First-principles data

r2SCAN+rVV10 run on Ag36Te22Tl7 (space group Fm-3m) finished: cell volume = 6440 Å³, number of formula units Z = 4, volume per atom = 24.77 Å³
r2SCAN meta-GGA run on Au3CuHf8 (space group P4/mmm) finished: cell volume (12 atoms) = 238.8 Å³
PET-MAD-S 1.6 (machine-learned potential) run on Al5P2Sb3 (space group Imm2) finished: cell volume (20 atoms) = 510.8 Å³
r2SCAN meta-GGA run on AgCuIn2Ni4 (space group Pm) finished: cell volume = 109.4 Å³, number of formula units Z = 1, volume per atom = 13.67 Å³